First-principles data

amorphous As₁₈Sb₁₁Se₆₃Sn₈ by r2SCAN+rVV10 (remark: a learned potential made the glass) → mean Born charge (As) 1.85 e, mean Born charge (Sb) 2.97 e, mean Born charge (Se) -1.50 e, mean Born charge (Sn) 3.29 e
amorphous La₀.₅₉Si₀.₃Al₀.₁₁O₁.₆₅ by r2SCAN+rVV10 (remark: a learned potential made the glass) → mean Born charge (Al) 2.70 e, mean Born charge (La) 4.01 e, mean Born charge (O) -2.19 e, mean Born charge (Si) 3.11 e
amorphous B30Y26Zr24Si20 oxide by r2SCAN+rVV10 (remark: a learned potential made the glass) → mean Born charge (B) 2.28 e, mean Born charge (O) -2.03 e, mean Born charge (Si) 3.38 e, mean Born charge (Y) 3.80 e, mean Born charge (Zr) 4.82 e
amorphous As₂₁S₇₉ by r2SCAN+rVV10 (remark: a learned potential made the glass) → mean Born charge (As) 1.68 e, mean Born charge (S) -0.46 e
amorphous Si₀.₆₃Li₀.₂₅Na₀.₁₂O₁.₄₄₅ by r2SCAN+rVV10 (remark: a learned potential made the glass) → mean Born charge (Li) 1.02 e, mean Born charge (Na) 1.07 e, mean Born charge (O) -1.62 e, mean Born charge (Si) 3.10 e
amorphous Ge19Se81 by r2SCAN+rVV10 (remark: a learned potential made the glass) → mean Born charge (Ge) 2.35 e, mean Born charge (Se) -0.55 e
amorphous Zn₀.₇₈W₀.₁₅In₀.₀₇O₁.₃₃₅ by r2SCAN+rVV10 (remark: a learned potential made the glass) → mean Born charge (In) 3.37 e, mean Born charge (O) -2.08 e, mean Born charge (W) 5.57 e, mean Born charge (Zn) 2.19 e
amorphous Si₀.₆₉Al₀.₃₁OxNy (N/(N+O) = 0.65) by r2SCAN+rVV10 (remark: a learned potential made the glass) → mean Born charge (Al) 2.81 e, mean Born charge (N) -2.34 e, mean Born charge (O) -2.00 e, mean Born charge (Si) 3.22 e